DFT results

Ga2BaO4 [Ama2, #40] was studied in DFT (r2SCAN), where its elastic modulus c44 equals 28.5 GPa, its elastic modulus c55 equals 30.4 GPa and its elastic modulus c66 equals 42.4 GPa.

PtPd6Ba2Sb [C2/m, #12] was studied in DFT (r2SCAN), where its elastic modulus c11 equals 123 GPa, its elastic modulus c12 equals 58.3 GPa, its elastic modulus c13 equals 60.1 GPa, its elastic modulus c22 equals 125 GPa, its elastic modulus c23 equals 65.0 GPa and its elastic modulus c33 equals 123 GPa.

Within r2SCAN+rVV10, ZrY4Sb5 [I4/m, #87] is found to have an elastic modulus c16 of 23.7 GPa.

Within DFT (r2SCAN), Mg8Al3 [P-1] is found to have an elastic modulus c45 of 1.0 GPa, an elastic modulus c46 of -5.0 GPa and an elastic modulus c56 of 1.1 GPa.

MgCaBaP2 [Cmc2_1, #36] was studied in r2SCAN+rVV10, where its elastic modulus c11 equals 108 GPa, its elastic modulus c12 equals 40.2 GPa, its elastic modulus c13 equals 25.1 GPa, its elastic modulus c22 equals 95.3 GPa, its elastic modulus c23 equals 29.7 GPa and its elastic modulus c33 equals 65.0 GPa.

Al3Dy2Si2 [C2/m, #12] was studied in DFT (r2SCAN), where its elastic modulus c46 equals 1.2 GPa.

Within r2SCAN+rVV10, Y8AsP3Te4 [R-3m] is found to have an elastic modulus c11 of 142 GPa, an elastic modulus c12 of 37.3 GPa, an elastic modulus c13 of 52.9 GPa, an elastic modulus c33 of 128 GPa, an elastic modulus c44 of 64.2 GPa and an elastic modulus c14 of -21.8 GPa.

Within DFT (r2SCAN), Pd9Te4 [P21/c] is found to have an elastic modulus c46 of -5.0 GPa.

Within DFT (r2SCAN), Cu11Ba6F34 [P-1, #2] is found to have an elastic modulus c24 of 10.1 GPa, an elastic modulus c25 of 3.9 GPa, an elastic modulus c26 of -0.6 GPa, an elastic modulus c34 of 1.6 GPa, an elastic modulus c35 of 10.3 GPa and an elastic modulus c36 of 2.9 GPa.

Within DFT (r2SCAN), Na2Er2B2TeO10 [P21/c] is found to have an elastic modulus c46 of 3.1 GPa.

Within DFT (r2SCAN), In2IrBa6 [P2_1/c, #14] is found to have an elastic modulus c44 of 11.1 GPa, an elastic modulus c55 of 9.5 GPa, an elastic modulus c66 of 8.9 GPa, an elastic modulus c15 of -0.6 GPa, an elastic modulus c25 of -0.1 GPa and an elastic modulus c35 of 0.1 GPa.

Within DFT (r2SCAN), AuRhTi [Imm2, #44] is found to have an elastic modulus c11 of 230 GPa, an elastic modulus c12 of 194 GPa, an elastic modulus c13 of 130 GPa, an elastic modulus c22 of 226 GPa, an elastic modulus c23 of 158 GPa and an elastic modulus c33 of 232 GPa.

YNa3Br6 [P2_1/c, #14] was studied in r2SCAN+rVV10, where its elastic modulus c46 equals -0.3 GPa.

CaLaNiCu [Amm2] was studied in DFT (r2SCAN), where its elastic modulus c44 equals 22.6 GPa, its elastic modulus c55 equals 19.4 GPa and its elastic modulus c66 equals 16.7 GPa.

Bi6Y5Ca [C2/m, #12] was studied in r2SCAN+rVV10, where its elastic modulus c44 equals 44.8 GPa, its elastic modulus c55 equals 44.7 GPa, its elastic modulus c66 equals 31.4 GPa, its elastic modulus c15 equals -18.8 GPa, its elastic modulus c25 equals 18.8 GPa and its elastic modulus c35 equals -0.1 GPa.

Ag2RhMg8 [Immm, #71] was studied in DFT (r2SCAN), where its elastic modulus c44 equals 51.4 GPa, its elastic modulus c55 equals 45.2 GPa and its elastic modulus c66 equals 31.5 GPa.

Within r2SCAN+rVV10 and r2SCAN, Bi2Se2S [R3m, #160] is found to have an elastic modulus c11 of 87.7 GPa, an elastic modulus c12 of 26.5 GPa, an elastic modulus c13 of 19.3 GPa, an elastic modulus c33 of 35.2 GPa, an elastic modulus c44 of 18.0 GPa and an elastic modulus c14 of -9.2 GPa.

Zn6AuFe [P4/mmm, #123] was studied in DFT (r2SCAN), where its elastic modulus c11 equals 160 GPa, its elastic modulus c12 equals 81.5 GPa, its elastic modulus c13 equals 109 GPa, its elastic modulus c33 equals 129 GPa, its elastic modulus c44 equals 52.2 GPa and its elastic modulus c66 equals 51.6 GPa.

Sc2Fe2Al [Immm] was studied in DFT (r2SCAN), where its elastic modulus c44 equals 17.9 GPa, its elastic modulus c55 equals 32.9 GPa and its elastic modulus c66 equals 72.0 GPa.

Within r2SCAN+U, RhFeO4 [P2_1/c, #14] is found to have an elastic modulus c46 of -37.1 GPa.

Within r2SCAN+U+rVV10, W6PCl17 [C2] is found to have an elastic modulus c44 of 7.1 GPa, an elastic modulus c55 of 12.0 GPa, an elastic modulus c66 of 10.4 GPa, an elastic modulus c15 of 3.4 GPa, an elastic modulus c25 of -1.5 GPa and an elastic modulus c35 of -4.3 GPa.

Eu2O3 [C2/m] was studied in DFT (r2SCAN), where its elastic modulus c44 equals 34.7 GPa, its elastic modulus c55 equals 54.0 GPa, its elastic modulus c66 equals 86.4 GPa, its elastic modulus c15 equals 16.7 GPa, its elastic modulus c25 equals 17.9 GPa and its elastic modulus c35 equals -4.2 GPa.

Within DFT (r2SCAN), In4Mg9 [I4/m, #87] is found to have an elastic modulus c11 of 70.9 GPa, an elastic modulus c12 of 36.1 GPa, an elastic modulus c13 of 29.0 GPa, an elastic modulus c33 of 73.7 GPa, an elastic modulus c44 of 21.8 GPa and an elastic modulus c66 of 19.2 GPa.

Within DFT (r2SCAN), LaKP4O12 [P2_1, #4] is found to have an elastic modulus c11 of 76.4 GPa, an elastic modulus c12 of 15.1 GPa, an elastic modulus c13 of 34.2 GPa, an elastic modulus c22 of 82.7 GPa, an elastic modulus c23 of 27.3 GPa and an elastic modulus c33 of 89.0 GPa.

C18H16Cl2N2O10 [P-1, #2] was studied in r2SCAN+rVV10, where its elastic modulus c11 equals 18.5 GPa, its elastic modulus c12 equals 7.2 GPa, its elastic modulus c13 equals 7.2 GPa, its elastic modulus c22 equals 23.3 GPa, its elastic modulus c23 equals 10.3 GPa and its elastic modulus c33 equals 39.0 GPa.

Within DFT (r2SCAN), Al4Pt4Pd5 [I4/m, #87] is found to have an elastic modulus c11 of 245 GPa, an elastic modulus c12 of 164 GPa, an elastic modulus c13 of 161 GPa, an elastic modulus c33 of 279 GPa, an elastic modulus c44 of 63.9 GPa and an elastic modulus c66 of 55.0 GPa.

V2Pt3Se8 [Pbam, #55] was studied in DFT (r2SCAN), where its elastic modulus c11 equals 43.9 GPa, its elastic modulus c12 equals 19.0 GPa, its elastic modulus c13 equals 14.1 GPa, its elastic modulus c22 equals 61.0 GPa, its elastic modulus c23 equals 17.4 GPa and its elastic modulus c33 equals 125 GPa.

Within DFT (r2SCAN), Ca5LaN4 [C2/m] is found to have an elastic modulus c46 of -3.9 GPa.

Within DFT (r2SCAN), TaZr2 [C2/m, #12] is found to have an elastic modulus c11 of 146 GPa, an elastic modulus c12 of 72.3 GPa, an elastic modulus c13 of 75.0 GPa, an elastic modulus c22 of 160 GPa, an elastic modulus c23 of 92.8 GPa and an elastic modulus c33 of 170 GPa.

Within DFT (r2SCAN), Sr4PdCu3 [Pmm2] is found to have an elastic modulus c44 of 21.8 GPa, an elastic modulus c55 of 21.4 GPa and an elastic modulus c66 of 19.9 GPa.

Within r2SCAN+rVV10, La8As5S3 [R-3m] is found to have an elastic modulus c11 of 134 GPa, an elastic modulus c12 of 41.0 GPa, an elastic modulus c13 of 56.4 GPa, an elastic modulus c33 of 116 GPa, an elastic modulus c44 of 62.5 GPa and an elastic modulus c14 of -22.3 GPa.

Within DFT (r2SCAN), Mg4NF5 [C2/m, #12] is found to have an elastic modulus c11 of 183 GPa, an elastic modulus c12 of 52.2 GPa, an elastic modulus c13 of 20.6 GPa, an elastic modulus c22 of 211 GPa, an elastic modulus c23 of 19.0 GPa and an elastic modulus c33 of 117 GPa.